DFT results

monoclinic In2GaAl3As4Sb2 [Cm, no. 8] | HISS+SOC | unit cell volume: 631.1 Å³ | number of formula units Z: 2
monoclinic vanadium(IV) fluoride [P21/c, no. 14] | rVV10 | unit cell volume: 125.7 Å³ | number of formula units Z: 2
cubic gallium monoarsenide | DFT-r2SCAN | unit cell volume (Z = 4): 182.0 Å³
orthorhombic Ag2Sn [Cmcm, no. 63] | DFT-r2SCAN | unit cell volume: 238.2 Å³ | number of atoms in the cell: 12
orthorhombic Li3CuS2 [Ibam, no. 72] | r²SCAN+D4 | unit cell volume: 379.0 Å³ | number of formula units Z: 4
1T-SnSSe | PBE+D3 | unit cell volume (3 atoms): 73.87 Å³
monoclinic CoFe [P2/c, no. 13] | PET-OMat-S (machine-learned potential) | unit cell volume: 91.04 Å³ | number of atoms in the cell: 8
orthorhombic ordered Cs2AuP0.5Sb0.5 [Amm2, no. 38] | PET-MAD-S 1.6 (machine-learned potential) | unit cell volume: 618.6 Å³ | number of atoms in the cell: 16